We ran PET-OMAD-S (machine-learned potential) on AlB2-type NbB2 (P6/mmm) and found that its mean coefficient of linear thermal expansion at T = 300 K is 6.179 ppm/°C, its overall Grueneisen parameter (T = 300 K) is 1.530, its C_p at 300 K is 50.43 J/(mol K) and its S at 298.15 K is 40.98 J/(mol K). Experimentally, it has a linear thermal expansion coefficient of 8 10⁻⁶/K, a heat capacity of 48 J/(mol K) (hexagonal) and a standard entropy of 37.66 J/(mol K) (298 K).
We ran PET-OMAD-S (machine-learned potential) on HfTi2B6 (R-3m) and found that its mean coefficient of linear thermal expansion at T = 300 K is 5.366 ppm/°C, its overall Grueneisen parameter (T = 300 K) is 1.238, its C_p at 300 K is 140.22 J/(mol K) and its S at 298.15 K is 102.60 J/(mol K).